* La3InO6 (Cmc21), Mg on La's site, site 8b at 0.2 0.39 0.04: r²SCAN with HSE06 band edges (remark: further charges may be stable) E(+/−) - E_VBM 1.41 eV, E_CBM - E(+/−) 2.87 eV
* NbLaCa₂O₆ (#7), substitutional Zr impurity at the La site: r²SCAN with HSE06 band edges (remark: further charges may be stable) E(+/0) - E_VBM 4.16 eV, donor ionization energy (+/0) 0.94 eV
* AgBaAs (#194), As interstitial: HSE06 (remark: further charges may be stable) acceptor ionization energy (0/−) 0.00 eV, E_CBM - E(0/−) 0.69 eV
* RuMg₂LiH₇ (#194), Ru-on-Mg antisite: r²SCAN with HSE06 band edges (remark: further charges may be stable) E(+/0) - E_VBM 1.98 eV, donor ionization energy (+/0) 2.57 eV, acceptor ionization energy (0/−) 3.22 eV, E_CBM - E(0/−) 1.32 eV, E(−/2−) - E_VBM 3.48 eV, E_CBM - E(−/2−) 1.06 eV
* SrCaP2 (P-62m), interstitial H: HSE06 E(+/−) - E_VBM 0.27 eV, E_CBM - E(+/−) 0.86 eV
* SnBaSi₃O₉ (#188), O vacancy, Wyckoff site 6k, x = 0.42, y = 0.28, z = 0.25: HSE06 (remark: further charges may be stable) E(2+/0) - E_VBM 2.63 eV, E_CBM - E(2+/0) 3.17 eV
* monoclinic ZrO₂ (#14), Zn interstitial: DD-RSH-CAM (remark: further charges may be stable) E(2+/0) - E_VBM 4.93 eV, E_CBM - E(2+/0) 1.34 eV
* γ-MnP₄, Mn vacancy, crystallographic site 4a located at 0.22, 0.23, 0.22: r²SCAN with HSE06 band edges (remark: further charges may be stable) E(−/2−) - E_VBM 1.14 eV, E_CBM - E(−/2−) 0.58 eV
* LaSrAsSe (#160), Se vacancy: HSE06 (remark: further charges may be stable) E(2+/+) - E_VBM 0.82 eV, E_CBM - E(2+/+) 0.55 eV
* AlInTe₃ (#9), Te-on-Al antisite: HSE06 E(+/0) - E_VBM 0.37 eV, donor ionization energy (+/0) 1.24 eV, acceptor ionization energy (0/−) 0.60 eV, E_CBM - E(0/−) 1.01 eV, E(−/3−) - E_VBM 1.54 eV, E_CBM - E(−/3−) 0.07 eV
* scheelite-type MoCaO₄, H interstitial: r²SCAN with HSE06 band edges E(+/0) - E_VBM 3.75 eV, donor ionization energy (+/0) 1.13 eV, acceptor ionization energy (0/−) 4.66 eV, E_CBM - E(0/−) 0.22 eV
* BeZn₃S₄ (#121), S-on-Zn antisite, crystallographic site 4d, (x, y, z) = (0, 0.5, 0.25): r²SCAN with HSE06 band edges E(−/2−) - E_VBM 2.30 eV, E_CBM - E(−/2−) 1.70 eV
* Cd2ZnS3 (Imm2), Li on Zn's site: DD-RSH-CAM E(+/−) - E_VBM 0.72 eV, E_CBM - E(+/−) 2.24 eV
* IrS₂ (#62), substitutional As impurity at the S site, direct coordinates 0.26 0.25 0.68, Wyckoff symbol 4c: DD-RSH-CAM acceptor ionization energy (0/−) 0.05 eV, E_CBM - E(0/−) 0.92 eV
* NaCaSiO₄H (#4), H vacancy: DD-RSH-CAM E(+/0) - E_VBM 2.83 eV, donor ionization energy (+/0) 5.94 eV, acceptor ionization energy (0/−) 3.08 eV, E_CBM - E(0/−) 5.69 eV
* Zn4Te3Se (P-43m), Zn vacancy: HSE06 E(−/2−) - E_VBM 0.60 eV, E_CBM - E(−/2−) 1.48 eV